First-principles data

| formula | space group | functional | result |
|---|---|---|---|
| InGa$_3$N$_2$As$_2$ | #38 | PET-OMat-S (machine-learned potential) | unit cell volume 293.9 Å³; number of atoms in the cell 16; volume per atom 18.37 Å³ |
| Ba$_2$ZnAs$_2$ (barium zinc arsenide) | #72 | r2SCAN+rVV10 | unit cell volume (20 atoms) 604.0 Å³ |